Computed values

DFT-PBEsol gives Re47Sn [P-62m] a unit cell volume of 702.7 Å³ and a number of formula units Z of 1.

DFT-PBE predicts that L12 FePd3 [Pm-3m] has a cell volume (4 atoms) of 58.78 Å³.

DFT-PBEsol gives TiNbCo2Cu [Pmc21] a cell volume of 132.0 Å³ and a number of atoms in the cell of 10.

SevenNet-0+D3(BJ) (machine-learned potential) predicts that Ga3AlO6 [Cm] has a volume of the unit cell of 207.2 Å³ and a number of formula units Z of 2.

DFT-PBEsol predicts that Ir2Co3 [C2/m] has a cell volume V of 121.5 Å³, a number of formula units Z of 2 and a volume per atom of 12.15 Å³.

DFT-PBEsol gives Zr2CoNi3Si4 [C222] a unit cell volume (Z = 2) of 267.2 Å³.

DFT (LDA) gives AgAlTe2 [P-4m2] a volume of the conventional unit cell of 115.5 Å³ and a number of formula units Z of 1.

DFT-PBEsol gives CaIn [I4/mmm] a unit cell volume (16 atoms) of 436.9 Å³ and a volume per atom of 27.30 Å³.